Ni1 P2 Zr2 (P63/mmc, #194)
functional: r2SCAN
wavelength of the dip in R(λ): 440 nm
R at the reflectance dip: 41 %

Al3 Hf3 N1 (Fd-3m, #227)
functional: r2SCAN
real part of the dielectric function at 633 nm: 3.9
Im(ε) at 633 nm: 15

Ag1 Cr1 Hf1 S4 (Cm, #8)
functional: r²SCAN shifted to the HSE06 gap
theoretical absorption onset relative to the band gap: 0.17 eV
direct absorption edge (α = 10 μm⁻¹): 2.39 eV
α_direct at λ = 589 nm: 2.1 per μm
limiting efficiency of a 0.5-micrometre-thick solar cell based on the direct absorption spectrum: 21.3 %

O6 Pb1 Y3 (R-3, #148)
functional: r2SCAN
E_above_hull: 61 meV/atom
atomisation energy per atom: 6.35 eV/atom
theoretical density: 6.14 g cm⁻³
formation energy with SOC: -3.097 eV/atom

A15 V3Co
functional: TM
electronic density of states near the Fermi level (within about 0.2 eV): 0.745 states/eV per atom

Ba2MgP2 (Cmc21)
functional: r²SCAN + SOC
undoped electrical conductivity over relaxation time along the a axis at 600 K: 4.9e-05 ×10¹⁸ per Ω m s
undoped electrical conductivity over relaxation time along the a axis at 900 K: 0.0051 ×10¹⁸ per Ω m s
b-axis electrical conductivity per relaxation time σ/τ of the undoped material at 600 K: 1.4e-05 ×10¹⁸ per Ω m s
b-axis electrical conductivity per relaxation time σ/τ of the undoped material at 900 K: 0.0014 ×10¹⁸ per Ω m s
intrinsic c-axis conductivity per unit relaxation time (σ_c/τ) at T = 600 K: 1.7e-05 ×10¹⁸ per Ω m s
intrinsic c-axis conductivity per unit relaxation time (σ_c/τ) at T = 900 K: 0.0020 ×10¹⁸ per Ω m s

Pt(110)–ML InSe interface
functional: r²SCAN+rVV10 with HSE06 band edges
remark: this method failed a lab check: a barrier's change between two contacts, against spectra
Schottky barrier Φ_n: 0.605 eV
Schottky barrier Φ_p: 1.807 eV

As1 Sb1 Te3 (C2/m, #12)
functional: HSE06 + SOC
carrier concentration n = p in the undoped material at 300 K: 1.1e+16 cm^-3
carrier concentration n = p in the undoped material at 600 K: 1.3e+18 cm^-3
carrier concentration n = p in the undoped material at 900 K: 9.8e+18 cm^-3

monoclinic hafnia, Hf-site Si
functional: r²SCAN with HSE06 band edges
remark: further charges may be stable
unpaired electron count at charge +4: 0.00
unpaired electron count at charge +2: 0.00
unpaired electron count at charge +1: 1
unpaired electron count at charge 0: 0.00
unpaired electron count at charge -1: 1

Li1 Pd2 Sn1 (Fm-3m, #225)
functional: r2SCAN
bare Drude plasma energy: 7.63 eV
energy of the lowest-lying plasmon: 12.51 eV
−Re(ε)/Im(ε) at a wavelength of 633 nm: 1.8
α_s (opaque sample): 26 %
VLT (10 nm film): 59 %
average interband ε₂ between 800 and 2500 nm: 5.5

BaAuScTe3 (C2/m)
functional: r²SCAN+rVV10
magnitude of e²qQ/h at the Sc site: 9.33 MHz
highest nuclear quadrupole resonance frequency of scandium: 1.99 MHz

Ag2 Cs1 K1 Te2 (P-3m1, #164)
functional: r²SCAN+rVV10
K_0: 28 GPa

F4 Fr2 O2 Te1 (C2/m, #12)
functional: r2SCAN
effective mass m_n* for electrons 4° away from [101]: 0.64 m_0
effective mass m_n* for electrons 27° away from the c axis: 0.72 m_0
b-axis electron effective mass: 0.73 m_0

K2MgSiS4 (I-42m)
functional: r²SCAN+rVV10
magnetization M: 0.00 μB per atom

Zn2GaO2N (Cmc21), Si on Ga's site
functional: DD-RSH-CAM
(0/1+) charge transition level above the VBM: 3.50 eV
(0/1+) charge transition level below the CBM: 0.03 eV

CaFeV(P2O7)2 (P1)
functional: r²SCAN+U
E_VBM − E_VBM(opposite spin): 1.62 eV
E_CBM(opposite spin) − E_CBM: 1.72 eV